| compound | symmetry | theory | result |
|---|---|---|---|
| Ba2ZrTiO6 | Amm2 | WC | cell volume 272.8 Å³; number of formula units Z 2 |
| IrWO5 | Amm2 | r2SCAN meta-GGA | cell volume (Z = 2) 183.5 Å³ |
| SiSn | Pmma | MACE-MPA-0 (machine-learned potential) | cell volume 108.9 Å³; number of formula units Z 2; volume per atom 27.22 Å³ |
| YMn2O6 | P-31m | DFT (PBEsol) | cell volume 99.15 Å³; number of atoms in the cell 9; volume per atom 11.02 Å³ |
| HfTi2GeO8 | C2/m | DFT (PBEsol) | cell volume (Z = 2) 254.3 Å³ |
| Fe3SbO6 | P1 | r2SCAN+U | cell volume 110.9 Å³; number of atoms in the cell 10 |
| TlAg(SO4)2 | C2/m | r2SCAN meta-GGA | cell volume 335.0 Å³; number of formula units Z 2; volume per atom 13.96 Å³ |
| Mo2SbO6 | P42/mnm | r2SCAN+U | cell volume (18 atoms) 212.4 Å³ |
| AgNbN2 | R-3m | r2SCAN meta-GGA | cell volume (hexagonal axes) 161.4 Å³; number of formula units Z 3; volume per atom 13.45 Å³ |
| Cu3AsP | R-3m | r2SCAN+rVV10 | cell volume (hexagonal axes) 868.8 Å³; number of formula units Z 12 |
| silver chromium disulfide | R-3m | r2SCAN meta-GGA | cell volume (hexagonal axes) 235.0 Å³; number of formula units Z 3; volume per atom 19.58 Å³ |
| zirconium monosulfide | I41md | r2SCAN+SOC | cell volume (Z = 4) 143.1 Å³; volume per atom 17.89 Å³ |